Computed values

Q: What does r2SCAN+U give for the lead manganese chromium oxide Pb$_{2}$Mn$_{2}$CrO$_{9}$ (P-1, no. 2)?
A: The bulk modulus divided by modulus of rigidity is 1.99, the longitudinal wave speed c$_{L}$ is 4.17 km s⁻¹, the shear sound velocity is 2.29 km s⁻¹, the v$_{m}$ is 2.55 km s⁻¹, the T$_{Debye}$ is 322 K and the minimum lattice thermal conductivity is 0.87 W/m·K.

Q: What does r²SCAN give for the gallium titanium oxide Ga$_{4}$TiO$_{8}$ (C2/m, no. 12)?
A: The bulk modulus divided by modulus of rigidity is 2.17, the longitudinal wave speed c$_{L}$ is 7.30 km s⁻¹, the shear sound velocity is 3.90 km s⁻¹, the v$_{m}$ is 4.35 km s⁻¹, the T$_{Debye}$ is 580 K and the minimum lattice thermal conductivity is 1.7 W/m·K.

Task: estimate the r²SCAN result for the Sr-Au-Al compound Sr$_{3}$Au$_{4}$Al$_{2}$ (C2/m, no. 12) (remark: metallic, and in good metals electrons carry most of the heat).
Answer: bulk modulus divided by modulus of rigidity 2.84, longitudinal wave speed c$_{L}$ 3.05 km s⁻¹, shear sound velocity 1.49 km s⁻¹, v$_{m}$ 1.68 km s⁻¹, T$_{Debye}$ 171 K and minimum lattice thermal conductivity 0.39 W/m·K

Q: What does r2SCAN+rVV10 give for Rb4TlBr5 (I4/m)?
A: The bulk modulus divided by modulus of rigidity is 2.33, the longitudinal wave speed c$_{L}$ is 2.58 km s⁻¹, the shear sound velocity is 1.35 km s⁻¹, the v$_{m}$ is 1.51 km s⁻¹, the T$_{Debye}$ is 132 K and the minimum lattice thermal conductivity is 0.25 W/m·K.

Q: What does r2SCAN+rVV10 give for (H3O)Br·H2O (P21/c)?
A: The bulk modulus divided by modulus of rigidity is 2.38, the longitudinal wave speed c$_{L}$ is 3.40 km s⁻¹, the shear sound velocity is 1.76 km s⁻¹, the v$_{m}$ is 1.97 km s⁻¹, the T$_{Debye}$ is 267 K and the minimum lattice thermal conductivity is 0.80 W/m·K.

Task: estimate the r²SCAN result for the Mg-Au-Ga compound MgAu$_{6}$Ga (P4/mmm, no. 123) (remark: metallic, and in good metals electrons carry most of the heat).
Answer: bulk modulus divided by modulus of rigidity 11.4, longitudinal wave speed c$_{L}$ 3.04 km s⁻¹, shear sound velocity 0.85 km s⁻¹, v$_{m}$ 0.97 km s⁻¹, T$_{Debye}$ 112 K and minimum lattice thermal conductivity 0.40 W/m·K

Task: estimate the r2SCAN+rVV10 result for Cd$_{4}$Te$_{3}$S (Pmn2$_{1}$, no. 31).
Answer: bulk modulus divided by modulus of rigidity 3.39, longitudinal wave speed c$_{L}$ 3.40 km s⁻¹, shear sound velocity 1.57 km s⁻¹, v$_{m}$ 1.76 km s⁻¹, T$_{Debye}$ 166 K and minimum lattice thermal conductivity 0.36 W/m·K

Task: estimate the r²SCAN result for Nb$_{2}$CuC MAX phase (remark: metallic, and in good metals electrons carry most of the heat).
Answer: bulk modulus divided by modulus of rigidity 3.86, longitudinal wave speed c$_{L}$ 5.73 km s⁻¹, shear sound velocity 2.52 km s⁻¹, v$_{m}$ 2.84 km s⁻¹, T$_{Debye}$ 351 K and minimum lattice thermal conductivity 1.0 W/m·K

Task: estimate the r²SCAN result for Mg2ZrTiN4 (P2/m).
Answer: bulk modulus divided by modulus of rigidity 1.35, longitudinal wave speed c$_{L}$ 9.19 km s⁻¹, shear sound velocity 5.61 km s⁻¹, v$_{m}$ 6.20 km s⁻¹, T$_{Debye}$ 839 K and minimum lattice thermal conductivity 2.3 W/m·K

Q: What does r²SCAN give for SrBiO$_{2}$F (P2$_{1}$/m, no. 11)?
A: The bulk modulus divided by modulus of rigidity is 2.08, the longitudinal wave speed c$_{L}$ is 3.39 km s⁻¹, the shear sound velocity is 1.84 km s⁻¹, the v$_{m}$ is 2.05 km s⁻¹, the T$_{Debye}$ is 229 K and the minimum lattice thermal conductivity is 0.55 W/m·K.

Task: estimate the r2SCAN+rVV10 result for La4As3P (Cmmm).
Answer: bulk modulus divided by modulus of rigidity 1.61, longitudinal wave speed c$_{L}$ 4.81 km s⁻¹, shear sound velocity 2.81 km s⁻¹, v$_{m}$ 3.11 km s⁻¹, T$_{Debye}$ 302 K and minimum lattice thermal conductivity 0.61 W/m·K

Q: What does r²SCAN give for the manganese platinum germanide MnPt$_{5}$Ge (P4/mmm, no. 123) (remark: metallic, and in good metals electrons carry most of the heat)?
A: The bulk modulus divided by modulus of rigidity is 2.69, the longitudinal wave speed c$_{L}$ is 4.35 km s⁻¹, the shear sound velocity is 2.17 km s⁻¹, the v$_{m}$ is 2.43 km s⁻¹, the T$_{Debye}$ is 289 K and the minimum lattice thermal conductivity is 0.77 W/m·K.

Task: estimate the r²SCAN result for Nb$_{4}$InB$_{2}$S (P-6m2, no. 187) (remark: metallic, and in good metals electrons carry most of the heat).
Answer: bulk modulus divided by modulus of rigidity 1.48, longitudinal wave speed c$_{L}$ 6.57 km s⁻¹, shear sound velocity 3.92 km s⁻¹, v$_{m}$ 4.34 km s⁻¹, T$_{Debye}$ 519 K and minimum lattice thermal conductivity 1.3 W/m·K

Q: What does r²SCAN give for K$_{4}$Na$_{2}$Pd(HIO$_{6}$)$_{2}$·8H$_{2}$O (P-1, no. 2)?
A: The bulk modulus divided by modulus of rigidity is 3.35, the longitudinal wave speed c$_{L}$ is 4.10 km s⁻¹, the shear sound velocity is 1.89 km s⁻¹, the v$_{m}$ is 2.13 km s⁻¹, the T$_{Debye}$ is 288 K and the minimum lattice thermal conductivity is 0.90 W/m·K.

Task: estimate the r²SCAN result for Ca$_{2}$H$_{3}$Br (P-3m1, no. 164).
Answer: bulk modulus divided by modulus of rigidity 1.54, longitudinal wave speed c$_{L}$ 5.27 km s⁻¹, shear sound velocity 3.11 km s⁻¹, v$_{m}$ 3.45 km s⁻¹, T$_{Debye}$ 416 K and minimum lattice thermal conductivity 1.1 W/m·K

Task: estimate the r2SCAN+U+rVV10 result for C6H12MnO14P2 (P-1).
Answer: bulk modulus divided by modulus of rigidity 1.68, longitudinal wave speed c$_{L}$ 4.46 km s⁻¹, shear sound velocity 2.57 km s⁻¹, v$_{m}$ 2.85 km s⁻¹, T$_{Debye}$ 404 K and minimum lattice thermal conductivity 1.2 W/m·K

Task: estimate the r²SCAN result for RbAsO2 (Pbcm).
Answer: bulk modulus divided by modulus of rigidity 1.74, longitudinal wave speed c$_{L}$ 3.07 km s⁻¹, shear sound velocity 1.75 km s⁻¹, v$_{m}$ 1.94 km s⁻¹, T$_{Debye}$ 214 K and minimum lattice thermal conductivity 0.50 W/m·K

Q: What does r²SCAN give for Ag$_{2}$SiAs$_{2}$ (I-42d, no. 122)?
A: The bulk modulus divided by modulus of rigidity is 2.81, the longitudinal wave speed c$_{L}$ is 4.25 km s⁻¹, the shear sound velocity is 2.09 km s⁻¹, the v$_{m}$ is 2.34 km s⁻¹, the T$_{Debye}$ is 255 K and the minimum lattice thermal conductivity is 0.62 W/m·K.

Q: What does r2SCAN+U give for the barium calcium manganese oxide Ba$_{7}$Ca$_{2}$Mn$_{5}$O$_{20}$ (R-3m, no. 166)?
A: The bulk modulus divided by modulus of rigidity is 1.99, the longitudinal wave speed c$_{L}$ is 5.43 km s⁻¹, the shear sound velocity is 2.98 km s⁻¹, the v$_{m}$ is 3.32 km s⁻¹, the T$_{Debye}$ is 402 K and the minimum lattice thermal conductivity is 1.1 W/m·K.

Task: estimate the r2SCAN+rVV10 result for Ag2MgTiSe4 (I-4).
Answer: bulk modulus divided by modulus of rigidity 5.73, longitudinal wave speed c$_{L}$ 3.71 km s⁻¹, shear sound velocity 1.39 km s⁻¹, v$_{m}$ 1.58 km s⁻¹, T$_{Debye}$ 160 K and minimum lattice thermal conductivity 0.42 W/m·K

Q: What does r²SCAN give for tetragonal ErSi$_{2}$ (remark: metallic, and in good metals electrons carry most of the heat)?
A: The bulk modulus divided by modulus of rigidity is 2.88, the longitudinal wave speed c$_{L}$ is 4.60 km s⁻¹, the shear sound velocity is 2.24 km s⁻¹, the v$_{m}$ is 2.51 km s⁻¹, the T$_{Debye}$ is 282 K and the minimum lattice thermal conductivity is 0.72 W/m·K.

Q: What does r²SCAN give for the lanthanum cobalt ruthenium silicide La$_{4}$Co$_{3}$RuSi$_{4}$ (P-4m2, no. 115) (remark: metallic, and in good metals electrons carry most of the heat)?
A: The bulk modulus divided by modulus of rigidity is 1.44, the longitudinal wave speed c$_{L}$ is 4.04 km s⁻¹, the shear sound velocity is 2.43 km s⁻¹, the v$_{m}$ is 2.69 km s⁻¹, the T$_{Debye}$ is 292 K and the minimum lattice thermal conductivity is 0.66 W/m·K.

Task: estimate the r²SCAN result for the hafnium iron silicide HfFe$_{4}$Si$_{2}$ (Pnnm, no. 58) (remark: metallic, and in good metals electrons carry most of the heat).
Answer: bulk modulus divided by modulus of rigidity 1.99, longitudinal wave speed c$_{L}$ 5.74 km s⁻¹, shear sound velocity 3.15 km s⁻¹, v$_{m}$ 3.51 km s⁻¹, T$_{Debye}$ 444 K and minimum lattice thermal conductivity 1.2 W/m·K

Task: estimate the r²SCAN result for the La-Hf-Cu compound LaHfCu (P4/nmm, no. 129) (remark: metallic, and in good metals electrons carry most of the heat).
Answer: bulk modulus divided by modulus of rigidity 2.16, longitudinal wave speed c$_{L}$ 3.33 km s⁻¹, shear sound velocity 1.78 km s⁻¹, v$_{m}$ 1.99 km s⁻¹, T$_{Debye}$ 209 K and minimum lattice thermal conductivity 0.47 W/m·K

Q: What does r²SCAN give for BiInO2 (R-3m) (remark: metallic, and in good metals electrons carry most of the heat)?
A: The bulk modulus divided by modulus of rigidity is 2.96, the longitudinal wave speed c$_{L}$ is 4.53 km s⁻¹, the shear sound velocity is 2.19 km s⁻¹, the v$_{m}$ is 2.46 km s⁻¹, the T$_{Debye}$ is 286 K and the minimum lattice thermal conductivity is 0.76 W/m·K.

Task: estimate the r²SCAN result for the Zr-Co-Zn compound Zr$_{4}$CoZn$_{3}$ (P4/mmm, no. 123) (remark: metallic, and in good metals electrons carry most of the heat).
Answer: bulk modulus divided by modulus of rigidity 2.34, longitudinal wave speed c$_{L}$ 5.08 km s⁻¹, shear sound velocity 2.65 km s⁻¹, v$_{m}$ 2.97 km s⁻¹, T$_{Debye}$ 338 K and minimum lattice thermal conductivity 0.84 W/m·K

Q: What does r²SCAN give for LaIrCuZn (R3m) (remark: metallic, and in good metals electrons carry most of the heat)?
A: The bulk modulus divided by modulus of rigidity is 2.99, the longitudinal wave speed c$_{L}$ is 3.71 km s⁻¹, the shear sound velocity is 1.78 km s⁻¹, the v$_{m}$ is 2.00 km s⁻¹, the T$_{Debye}$ is 220 K and the minimum lattice thermal conductivity is 0.55 W/m·K.

Q: What does r²SCAN give for the platinum gallium fluoride PtGaF$_{6}$ (P-1, no. 2)?
A: The bulk modulus divided by modulus of rigidity is 1.48, the longitudinal wave speed c$_{L}$ is 3.59 km s⁻¹, the shear sound velocity is 2.14 km s⁻¹, the v$_{m}$ is 2.37 km s⁻¹, the T$_{Debye}$ is 305 K and the minimum lattice thermal conductivity is 0.82 W/m·K.

Q: What does r²SCAN give for Ca$_{2}$Co$_{2}$As$_{2}$N (C2/m, no. 12) (remark: metallic, and in good metals electrons carry most of the heat)?
A: The bulk modulus divided by modulus of rigidity is 1.76, the longitudinal wave speed c$_{L}$ is 5.01 km s⁻¹, the shear sound velocity is 2.85 km s⁻¹, the v$_{m}$ is 3.17 km s⁻¹, the T$_{Debye}$ is 367 K and the minimum lattice thermal conductivity is 0.91 W/m·K.

Q: What does r²SCAN give for the La-Y-Ni compound LaY$_{2}$Ni$_{9}$ (R-3m, no. 166) (remark: metallic, and in good metals electrons carry most of the heat)?
A: The bulk modulus divided by modulus of rigidity is 2.50, the longitudinal wave speed c$_{L}$ is 5.09 km s⁻¹, the shear sound velocity is 2.60 km s⁻¹, the v$_{m}$ is 2.91 km s⁻¹, the T$_{Debye}$ is 356 K and the minimum lattice thermal conductivity is 0.96 W/m·K.

Q: What does r²SCAN give for YTaO$_{2}$(TeO$_{3}$)$_{2}$ (Cmce, no. 64)?
A: The bulk modulus divided by modulus of rigidity is 1.66, the longitudinal wave speed c$_{L}$ is 4.72 km s⁻¹, the shear sound velocity is 2.73 km s⁻¹, the v$_{m}$ is 3.03 km s⁻¹, the T$_{Debye}$ is 375 K and the minimum lattice thermal conductivity is 0.98 W/m·K.

Task: estimate the r²SCAN result for the Fe-Pd compound Fe$_{2}$Pd$_{5}$ (C2/c, no. 15) (remark: metallic, and in good metals electrons carry most of the heat).
Answer: bulk modulus divided by modulus of rigidity 3.45, longitudinal wave speed c$_{L}$ 4.77 km s⁻¹, shear sound velocity 2.18 km s⁻¹, v$_{m}$ 2.46 km s⁻¹, T$_{Debye}$ 301 K and minimum lattice thermal conductivity 0.86 W/m·K